Computed values

r2SCAN run on orthorhombic intermetallic TiTa2Mo [Immm] finished: degree of current spin polarization (negative when minority-spin dominated) = 0.00 %, ω_p,min over all directions = 4.51 eV, maximum plasma frequency over all directions = 6.88 eV, product of bulk resistivity and electron mean free path = 7.3 10⁻¹⁶ Ω m², resistivity–mean free path product along the most favorable axis = 4.9 10⁻¹⁶ Ω m², resistivity–mean free path product along the least favorable axis = 11.3 10⁻¹⁶ Ω m²
r2SCAN+rVV10 run on tetragonal Ga2Sn2Ge (gallium tin germanide) [I-4] finished: degree of current spin polarization (negative when minority-spin dominated) = 0.00 %, root mean square Fermi velocity = 5.39 10⁵ m/s, ω_p,min over all directions = 3.11 eV, product of bulk resistivity and electron mean free path = 22.2 10⁻¹⁶ Ω m², resistivity–mean free path product along the most favorable axis = 19.8 10⁻¹⁶ Ω m², resistivity–mean free path product along the least favorable axis = 29.4 10⁻¹⁶ Ω m²
r2SCAN run on ScCoRu [Imma] finished: degree of current spin polarization (negative when minority-spin dominated) = 0.00 %, ω_p,min over all directions = 2.98 eV, maximum plasma frequency over all directions = 4.28 eV, product of bulk resistivity and electron mean free path = 15.4 10⁻¹⁶ Ω m², resistivity–mean free path product along the most favorable axis = 12.1 10⁻¹⁶ Ω m², resistivity–mean free path product along the least favorable axis = 24.3 10⁻¹⁶ Ω m²
r2SCAN run on thiospinel Ni2CoS4 finished: degree of current spin polarization (negative when minority-spin dominated) = -60 %, ω_p,min over all directions = 2.69 eV, maximum plasma frequency over all directions = 2.69 eV, product of bulk resistivity and electron mean free path = 23.8 10⁻¹⁶ Ω m², resistivity–mean free path product along the most favorable axis = 23.8 10⁻¹⁶ Ω m², resistivity–mean free path product along the least favorable axis = 23.8 10⁻¹⁶ Ω m²